Calculated properties

Formula, Symmetry, Case, Theory, Result
monoclinic CoIn2Te4, Cm, -, r2SCAN meta-GGA, G 15 GPa; Young's modulus 39 GPa
tetragonal CuScTi, P4/nmm, -, r2SCAN meta-GGA, worst-axis ρ_0λ 20.8 ×10⁻¹⁶ Ω m²; transport spin polarisation -7 %
CuIn5Se8, P-42m, at 600 K, r2SCAN+rVV10, phononic part of the thermal conductivity for heat flow along the crystallographic a axis 1.6 W/m·K; lattice thermal conductivity along the b axis 1.6 W/m·K; c-axis phonon thermal conductivity k_ph 1.3 W/m·K
tetragonal Sb5Ti10Zn, I422, -, r2SCAN meta-GGA, number of electrons in occupied 5p states per Sb atom 3.8; E_F-referenced center of mass of the occupied Sb 5p partial DOS -3.95 eV